CsCdAlF6 (space group Imma) | r²SCAN | hull distance 0.0 meV atom⁻¹ | cohesive energy 4.46 eV/atom | calculated density 4.51 g/cm^3
CrRuF₆ (space group R3̄) | r2SCAN+U | hull distance 12 meV atom⁻¹ | calculated density 4.65 g/cm^3
Sn₂P₂O₇ (space group C2/c) | r2SCAN+rVV10 | hull distance 41 meV atom⁻¹ | cohesive energy 5.15 eV/atom | calculated density 4.19 g/cm^3 | SOC-corrected formation energy -2.053 eV/atom [measured: Sn2P2O7 (phase not stated): density 4.009 g/cm³ (amorphous powder)]
MgHgSn₂P₄ (space group I4̄) | r2SCAN+rVV10 | hull distance 43 meV atom⁻¹ | cohesive energy 3.16 eV/atom | calculated density 4.88 g/cm^3 | SOC-corrected formation energy -0.213 eV/atom
EuReN3 (space group C2/c) | r²SCAN | hull distance 0.0 meV atom⁻¹ | cohesive energy 5.56 eV/atom | calculated density 7.97 g/cm^3 | SOC-corrected formation energy -0.735 eV/atom
C₁₃H₂₀Br₂N₄Ni (space group P1̄) | r2SCAN+rVV10 | hull distance 164 meV atom⁻¹ | cohesive energy 4.49 eV/atom | calculated density 1.93 g/cm^3
CaMn2Cl6 (space group C2/m) | r2SCAN+U+rVV10 | hull distance 20 meV atom⁻¹ | calculated density 2.76 g/cm^3
Ba₂CrTaO₆ (space group Fm3̄m) | r2SCAN+U | hull distance 0.0 meV atom⁻¹ | calculated density 7.65 g/cm^3 | SOC-corrected formation energy -3.175 eV/atom
Sc₂Se₃ (space group P2₁/m) | r2SCAN+rVV10 | hull distance 40 meV atom⁻¹ | cohesive energy 5.24 eV/atom | calculated density 4.47 g/cm^3 [measured: Sc2Se3 (Fddd): cohesive energy 4.91 eV per atom (heats of formation); Sc2Se3 (Sc2S3 type, orthorhombic, Fddd): density 4.55 g/cm³ (298 K)]
Sr3RhO6 (space group C2/m) | r²SCAN | hull distance 36 meV atom⁻¹ | cohesive energy 4.93 eV/atom | calculated density 5.23 g/cm^3
Ra₂Mn(OH)₆ (space group P2₁/c) | r2SCAN+U | hull distance 0.0 meV atom⁻¹ | calculated density 5.83 g/cm^3 | SOC-corrected formation energy -1.794 eV/atom
(NH₄)₂Nd₂(CO₃)(C₂O₄)₃·2H₂O (space group P1̄) | r2SCAN+rVV10 (remark: 4f levels left out) | hull distance 29 meV atom⁻¹ | calculated density 2.90 g/cm^3
Rb₂Ni₂PtS₄ (space group Fmmm) | r²SCAN | hull distance 10 meV atom⁻¹ | cohesive energy 4.01 eV/atom | calculated density 4.86 g/cm^3 | SOC-corrected formation energy -0.859 eV/atom
Na₂MoReO₆ (space group P2₁/c) | r2SCAN+U | hull distance 4 meV atom⁻¹ | calculated density 6.17 g/cm^3 | SOC-corrected formation energy -2.034 eV/atom
K2NaGdF6 (space group Fm-3m) | r²SCAN | hull distance 71 meV atom⁻¹ | cohesive energy 4.70 eV/atom | calculated density 3.61 g/cm^3
TlAgO(SeO₄) (space group C2/c) | r²SCAN | hull distance 9 meV atom⁻¹ | cohesive energy 3.35 eV/atom | calculated density 6.63 g/cm^3 | SOC-corrected formation energy -0.627 eV/atom
K2Zn3O4 (space group C2/c) | r²SCAN | hull distance 0.0 meV atom⁻¹ | cohesive energy 3.53 eV/atom | calculated density 4.31 g/cm^3
KTlF₄ (space group P3₁) | r²SCAN | hull distance 0.0 meV atom⁻¹ | cohesive energy 3.49 eV/atom | calculated density 5.54 g/cm^3 | SOC-corrected formation energy -2.393 eV/atom [measured: density 5.65 g/cm³ (measured density)]
K3NaFe2O8 (space group P-3m1) | r2SCAN+U | hull distance 88 meV atom⁻¹ | calculated density 2.92 g/cm^3
Zn₂V₄O₉ (space group P1̄) | r2SCAN+U | hull distance 59 meV atom⁻¹ | calculated density 5.26 g/cm^3
C₆H₁₀N₄O₈S₂Zn (space group P1̄) | r2SCAN+rVV10 | hull distance 205 meV atom⁻¹ | cohesive energy 4.47 eV/atom | calculated density 2.19 g/cm^3
K₃NaFeCl₆ (space group C2/c) | r2SCAN+U+rVV10 | hull distance 0.0 meV atom⁻¹ | calculated density 2.43 g/cm^3 [measured: K3NaFeCl6 (rinneite, R-3c): density 2.3 g/cm³]
KVMoF6 (space group P312) | r2SCAN+U | hull distance 45 meV atom⁻¹ | calculated density 3.33 g/cm^3
Rb3Zn2CoF9 (space group P-3m1) | r2SCAN+U | hull distance 1 meV atom⁻¹ | calculated density 4.91 g/cm^3